{"formula": "tetragonal Ge2LaPd5Y", "sg": "#123", "xc": "r2SCAN meta-GGA", "V_zz(La) [×10²¹ V/m²]": 1.04, "La quadrupolar asymmetry parameter η_Q": 0.00, "magnitude of the La quadrupole coupling constant [MHz]": 5.21, "max. NQR freq. (La) [MHz]": 1.12, "V_zz(Y) [×10²¹ V/m²]": -2.66, "Y quadrupolar asymmetry parameter η_Q": 0.00}
{"formula": "hexagonal Mn4O7Si", "sg": "#173", "case": "at T = 600 K", "xc": "r2SCAN+U", "κ_ph ∥ a [W/(m·K)]": 1.8, "κ_L,b [W/(m·K)]": 1.8, "lattice thermal conductivity along the c axis [W/(m·K)]": 3.6}
{"formula": "tetragonal AlAuTe2", "sg": "#122", "xc": "HSE06+D3", "calculated minimum direct band gap [eV]": 1.40, "ρ [g cm⁻³]": 6.97, "ΔE vs. competing phases [meV atom⁻¹]": 25}
{"formula": "TaMn6Pd", "sg": "Amm2", "xc": "r2SCAN meta-GGA", "ΔH_f [eV per atom]": -0.06}
{"formula": "monoclinic I8K2U", "sg": "#12", "xc": "r2SCAN+rVV10", "ΔH_f [eV per atom]": -1.07}
{"formula": "KGe3As3", "sg": "Pnma", "case": "at 600 K", "xc": "r2SCAN+rVV10", "median velocity of phonons carrying heat along the best-conducting direction [km s⁻¹]": 1.7, "median τ_ph (heat carriers, highest-κ direction) [ps]": 4.8}
{"formula": "monoclinic Bi3La4N2", "sg": "#12", "xc": "r2SCAN+rVV10", "stiffness matrix element C44 [GPa]": 30.1, "stiffness matrix element C55 [GPa]": 20.1, "stiffness matrix element C66 [GPa]": 35.9, "stiffness matrix element C15 [GPa]": 15.0, "stiffness matrix element C25 [GPa]": 16.0, "stiffness matrix element C35 [GPa]": 17.6}
{"formula": "glassy Si0.51Y0.42Sc0.07OxNy (N/(N+O) = 0.27)", "xc": "HSE06 hybrid DFT", "remark": "a learned potential made the glass", "calculated E_gap (incl. tail states) [eV]": 4.536}